## Cr7Ta6 (R-3m)
r2SCAN results
elastic constant (C11): 351 GPa
elastic constant (C12): 192 GPa
elastic constant (C13): 186 GPa
elastic constant (C33): 357 GPa
elastic constant (C44): 72.7 GPa
elastic constant (C14): 0.4 GPa

## Ba3LaInSe6 (R-3c)
r2SCAN+rVV10 results
rms displacement along one axis at 298 K (Ba): 0.106 Å
rms displacement along one axis at 298 K (La): 0.096 Å
rms displacement along one axis at 298 K (In): 0.097 Å
rms displacement along one axis at 298 K (Se): 0.104 Å